| compound | symmetry | theory | result |
|---|---|---|---|
| CsAg$_{2}$Br$_{2}$Cl | Cmcm | r2SCAN+rVV10 | unit cell volume (24 atoms) 750.7 Å³; volume per atom 31.28 Å³ |
| magnesium scandium selenide | R$\bar{3}$m | vdW-DF3-opt2 | unit cell volume (hexagonal axes, 21 atoms) 574.1 Å³; volume per atom 27.34 Å³ |
| Ti$_{3}$NbSi$_{8}$ | Cm | GGA-PBE | unit cell volume (Z = 2) 348.4 Å³ |
| ZrTiSn$_{2}$Se$_{2}$ | P4mm | PET-MAD-S 1.6 (machine-learned potential) | unit cell volume 126.6 Å³; number of formula units Z 1; volume per atom 21.09 Å³ |
| Sr$_{7}$Mg$_{16}$PtO$_{24}$ | Fmm2 | PBE0 | unit cell volume 2381 Å³; number of atoms in the cell 192 |
| barium azide | P2$_{1}$/m | r2SCAN+SOC | unit cell volume 227.4 Å³; number of formula units Z 2 |
| zinc-blende tungsten mononitride | - | MACE-MPA-0 (machine-learned potential) | unit cell volume 95.13 Å³; number of atoms in the cell 8 |
| Sb$_{2}$Ga$_{2}$AlN$_{5}$ | R3m | PET-OMat-S (machine-learned potential) | unit cell volume (hexagonal axes) 439.8 Å³; number of atoms in the cell 30 |
| Fe$_{2}$Co$_{2}$BC | Pm | GGA-PBEsol | unit cell volume (Z = 1) 55.31 Å³ |
| Mn$_{4}$Co$_{8}$SnPb$_{3}$ | Pm$\bar{3}$m | GGA-PBEsol | unit cell volume (16 atoms) 213.9 Å³ |
| CaMg$_{2}$Pd$_{2}$ | I4/mmm | r²SCAN | unit cell volume 208.5 Å³; number of atoms in the cell 10 |
| Sr$_{2}$CoZnO$_{2}$Te$_{2}$ | P3m1 | GGA-PBEsol | unit cell volume (Z = 1) 177.0 Å³ |
| Mg$_{2}$Ge$_{3}$O$_{8}$ | C2/m | r²SCAN | unit cell volume 268.7 Å³; number of formula units Z 2 |
| Ca$_{3}$In$_{2}$Ge$_{4}$ | C2/m | PET-OMAD-S (machine-learned potential) | unit cell volume 427.0 Å³; number of formula units Z 2 |
| Ti$_{2}$Sn$_{3}$C$_{5}$ | R3m | r²SCAN | unit cell volume (hexagonal axes, Z = 3) 442.8 Å³; volume per atom 14.76 Å³ |
| beta-diniobium nitride | - | r2SCAN+rVV10 | unit cell volume (Z = 3) 120.5 Å³ |
| RbVBr$_{6}$ | C2/m | GGA-PBEsol | unit cell volume 516.3 Å³; number of formula units Z 2 |
| Zr3CN2 | Fmmm | PET-MAD-S 1.6 (machine-learned potential) | unit cell volume (Z = 4) 299.2 Å³ |
| Zn2Si2PSb2As | C2 | GGA-PBEsol | unit cell volume 374.5 Å³; number of formula units Z 2 |
| cryolite-type sodium hexafluoroferrate | - | r2SCAN+U | unit cell volume (20 atoms) 246.6 Å³ |
| CoNiCu | I4mm | GGA-PBEsol | unit cell volume 64.24 Å³; number of atoms in the cell 6 |
| potassium lutetium sulfide | P$\bar{3}$m1 | mBEEF | unit cell volume 100.5 Å³; number of formula units Z 1; volume per atom 25.12 Å³ |
| Zr5AlC3H | P3m1 | r²SCAN | unit cell volume 149.0 Å³; number of atoms in the cell 10 |
| Ga$_{3}$Al$_{2}$N$_{2}$P$_{3}$ | R3m | r2SCAN-L | unit cell volume (hexagonal axes) 498.0 Å³; number of atoms in the cell 30 |